Computed values

| Compound | Space group | System | Theory | Result | measured |
|---|---|---|---|---|---|
| BaCuSi | P213 | (100) surface, ending in Cu over Ba | DFT-r2SCAN | outer atoms move out from slab middle (Cu) -0.42 Å | - |
| Pt8Zn2Ge | C2/m | - | DFT-r2SCAN | nearest neighbours (Pt–Ge) 2.50 Å; nearest neighbours (Pt–Zn) 2.53 Å | - |
| SrTiSi2O7 | Cmcm | conduction-band electrons | r2SCAN with spin–orbit coupling | Seebeck coefficient at 900 K (doping 1e+18 per cm³) -806 μV/K; Seebeck coefficient at 900 K (doping 1e+19 per cm³) -608 μV/K; Seebeck coefficient at 900 K (doping 1e+20 per cm³) -409 μV/K; Seebeck coefficient at 900 K (doping 1e+21 per cm³) -207 μV/K | - |
| BaZn2Ge2 | I4/mmm | - | DFT-r2SCAN | energy of formation -0.36 eV per atom | - |
| In2S3 | C2/m | - | r2SCAN+rVV10 shifted to the HSE06 gap | computed onset above band gap 0.23 eV; onset of direct absorption at 10 per μm 3.01 eV; direct absorption at 589 nm 1.6 per μm; efficiency of an ideal solar cell 0.5 μm thick by direct absorption 21.3 % | - |
| Sc4SbP2 | Cmcm | - | DFT-r2SCAN | states at the Fermi level per eV per atom of its element (Sc 3d) 0.90; states at the Fermi level per eV per atom of its element (Sb 5s) 0.004; states at the Fermi level per eV per atom of its element (Sb 5p) 0.090; states at the Fermi level per eV per atom of its element (P 3p) 0.061 | - |
| GaAlAsP | R3m | - | derived from AMSET without the carriers' screening of phonons (r2SCAN's bands fitted to HSE06's, with spin-orbit coupling), and from the phonons' Boltzmann equation (r2SCAN) | peak figure of merit with holes at 600 K for the lattice scaled from 300 K 0.072 | - |
| Hf2MoSiC4 | P3m1 | - | MACE-MPA-0 (machine-learned potential) | volume 13.8 Å³ per atom | - |
| Ba3YInS6 | R-3c | holes | r2SCAN with spin–orbit coupling | Seebeck coefficient at 300 K (doping 1e+18 per cm³) 674 μV/K; Seebeck coefficient at 300 K (doping 1e+19 per cm³) 476 μV/K; Seebeck coefficient at 300 K (doping 1e+20 per cm³) 282 μV/K; Seebeck coefficient at 300 K (doping 1e+21 per cm³) 110 μV/K | - |
| Ca4Sb2S | I-42d | - | HSE06 with spin–orbit coupling | undoped conductivity over relaxation time (900 K) 0.00028 ×10¹⁸ per Ω m s | - |
| NaNpO2(CO3) | Pmn21 | - | r2SCAN+U | nearest neighbours (C–O) 1.27 Å; nearest neighbours (Np–O) 1.82 Å; nearest neighbours (Na–O) 2.35 Å | - |
| YbH2 | Pnma | - | DFT-r2SCAN | energy above hull 0.0 meV/atom; cohesive energy 2.94 eV/atom; density 8.84 g/cm³; formation energy with spin-orbit coupling -0.699 eV/atom | density = 8.09 g/cm³ (orthorhombic), formation enthalpy = -43.3 kcal/mol (from dissociation pressures) |
| Hf2ZrTiS8 | Pm | - | mTASK | computed band gap 1.39 eV | - |
| Ti8PbGe3 | Imm2 | at 5 GPa | DFT-r2SCAN | density of states within about 0.4 eV of the Fermi level 0.696 states/eV per atom | - |
| C26H30I6N4S2 | P-1 | - | r2SCAN+rVV10 | electrons per atom (filled shells, C 2p) 2.8; band centre from the valence band top (filled shells, C 2p) -5.29 eV; electrons per atom (filled shells, H 1s) 0.7; band centre from the valence band top (filled shells, H 1s) -5.57 eV; electrons per atom (filled shells, N 2p) 3.2; band centre from the valence band top (filled shells, N 2p) -4.97 eV | - |
| La2AgAuIn4 | Amm2 | - | DFT-HSE06 | density of states within about 0.2 eV of the Fermi level 0.376 states/eV per atom; shear modulus (Hill average) 32.82 GPa; Young's modulus (Hill average) 84.81 GPa; Poisson's ratio (Hill average) 0.292; longitudinal speed of sound in a polycrystal 3.587 km/s; transverse speed of sound in a polycrystal 1.944 km/s | - |